{"compound": "hexagonal Fe3GaNb2", "space_group": "P6_3/mmc, No. 194", "method": "DFT-PBEsol", "phonon-limited current spin polarization P, maximized over direction [%]": 0.00, "absolute value of the average spin polarisation of the phonon-limited current [%]": 0.00, "lowest principal resistivity ρ_min at 300 K (phonon scattering only) [μΩ·cm]": 120.05}
{"compound": "tetragonal CuTiZr2", "space_group": "P4/mmm, No. 123", "method": "DFT-r2SCAN", "imaginary part of the interband dielectric function at 3 eV": 13, "imaginary part of the interband dielectric function at 5 eV": 8.3}
{"compound": "monoclinic GeSe3Si", "space_group": "C2/m, No. 12", "method": "DFT-HSE06", "computed VBM–CBM gap [eV]": 1.54}
{"compound": "P63mc CdSe(10-10) on Pnma PbBi2S4(100)", "method": "r2SCAN+rVV10 with HSE06 band edges", "valence band offset ΔEv (positive if lower in PbBi2S4) [eV]": 0.110, "conduction band offset ΔEc (positive if lower in PbBi2S4) [eV]": 0.285}
{"compound": "trigonal Ga2HfO8Sr3", "space_group": "P-3m1, No. 164", "method": "DFT-r2SCAN", "NN Ga–O separation [Å]": 1.75, "NN Hf–O separation [Å]": 2.06, "NN Sr–O separation [Å]": 2.25}
{"compound": "tetragonal Ag3Au4Cu", "space_group": "I4/mmm, No. 139", "method": "DFT-r2SCAN", "lightness (L*)": 88, "redness (a*)": 4, "b* coordinate in CIELAB colour space": 25, "chroma (C*ab)": 26}
{"compound": "orthorhombic ScSn2", "space_group": "Cmcm, No. 63", "method": "DFT-r2SCAN", "remark": "metallic, and in good metals electrons carry most of the heat", "B/G": 1.68, "longitudinal wave velocity [km s⁻¹]": 4.31, "transverse wave speed cT [km s⁻¹]": 2.49, "average sound velocity [km s⁻¹]": 2.76, "θD [K]": 286, "minimum lattice contribution to the thermal conductivity [W/(m K)]": 0.63}
{"compound": "ZnAl2SnBi4", "space_group": "I-42m", "method": "DFT-r2SCAN", "remark": "without LO-TO splitting", "highest phonon wavenumber at q = 0 (without LO–TO splitting) [cm-1]": 290}
{"compound": "cubic AlCrIrTi", "space_group": "F-43m, No. 216", "method": "DFT-r2SCAN", "⟨V_Bader⟩(Ti) [Å3]": 9.3, "⟨V_Bader⟩(Cr) [Å3]": 13.1, "⟨V_Bader⟩(Ir) [Å3]": 27.5, "⟨V_Bader⟩(Al) [Å3]": 6.4}
{"compound": "La3Zn4Si4", "space_group": "Immm", "method": "DFT-r2SCAN", "lightness (L*)": 76, "redness (a*)": 0.00, "b* coordinate in CIELAB colour space": -1, "chroma (C*ab)": 1}
{"compound": "tetragonal NbRu5V4", "space_group": "P4/mmm, No. 123", "method": "DFT-r2SCAN", "ρλ product along the least favorable axis [×10⁻¹⁶ Ω m²]": 54.7}
{"compound": "tetragonal MgN5Ti4", "space_group": "I4/m, No. 87", "system": "wavelength: 633, thickness: 10", "method": "DFT-r2SCAN", "smallest principal plasma frequency ħω_p [eV]": 4.29, "ωp,mid/ωp,max (principal values)": 0.67, "width of the transparency window above the lowest plasmon [eV]": 0.14, "reflectance R at λ = 633 nm [%]": 61, "−ε′/ε″ (633 nm)": 1.20, "lightness L*": 62}
{"compound": "orthorhombic AsBi3Nb2Ta2", "space_group": "Pmm2, No. 25", "method": "MGGAC", "computed VBM–CBM gap [eV]": 0.00}
{"compound": "beta-Ga2O3", "space_group": "C2/m", "system": "Al on Ga's site next to N on O's site", "method": "PBE0", "remark": "Al_Ga–N_O(+4) has rearranged away from the named sites; the host may rearrange around Al_Ga–N_O(+4)", "association energy (Al(Ga)× + N(O)•••• ⇌ (Al(Ga)–N(O))••••, energy released on pairing) [eV]": -0.14}
{"compound": "YFI2", "space_group": "P63/mmc", "method": "rVV10", "frequency of the lowest Γ-point optical mode (negative values denote imaginary frequencies) [cm-1]": 17.37}
{"compound": "rhombohedral CdF12Fr2Zn3", "space_group": "R-3m, No. 166", "method": "DFT-r2SCAN", "Cd 4d PDOS per atom integrated over occupied states": 9.9, "DOS-weighted average of E − EF over occupied Cd 4d states [eV]": -5.24, "Zn 3d PDOS per atom integrated over occupied states": 9.7, "DOS-weighted average of E − EF over occupied Zn 3d states [eV]": -4.12, "F 2p PDOS per atom integrated over occupied states": 5.7, "DOS-weighted average of E − EF over occupied F 2p states [eV]": -2.21}
{"compound": "LaPrAg2O5", "space_group": "Cm", "method": "SevenNet-0 (machine-learned potential)", "formation energy per atom [eV/atom]": -1.91}
{"compound": "YN0.233S0.767", "space_group": "Fm-3m, No. 225", "system": "randomly substituted solid solution", "method": "DFT-r2SCAN", "average Y–N bond length [Å]": 2.52, "average Y–S bond length [Å]": 2.76}
{"compound": "orthorhombic CsCuO", "space_group": "Cmcm, No. 63", "method": "r2SCAN+rVV10", "splitting of the top two valence bands [eV]": 0.25}
{"compound": "monoclinic MgPt2Sn3Sr2", "space_group": "Cm, No. 8", "method": "DFT-r2SCAN", "computed VBM–CBM gap [eV]": 0.00}
{"compound": "NbSn2", "space_group": "Fddd", "method": "DFT-r2SCAN", "Fermi-level DOS projected onto Nb 4d orbitals (per eV per Nb atom)": 0.88, "Fermi-level DOS projected onto Sn 5s orbitals (per eV per Sn atom)": 0.029, "Fermi-level DOS projected onto Sn 5p orbitals (per eV per Sn atom)": 0.32}
{"compound": "hexagonal hafnium diboride", "method": "DFT-r2SCAN", "⟨V_Bader⟩(Hf) [Å3]": 11.5, "⟨V_Bader⟩(B) [Å3]": 9.1}
{"compound": "Ba4CuRe2O12", "space_group": "C2/m", "method": "r2SCAN+U", "volume magnetization μ0M [T]": 0.044}
{"compound": "Sr2BiF2", "space_group": "I4/mmm", "system": "(101) surface, 11.6 Å film", "method": "DFT-r2SCAN", "workfunction [eV]": 1.83}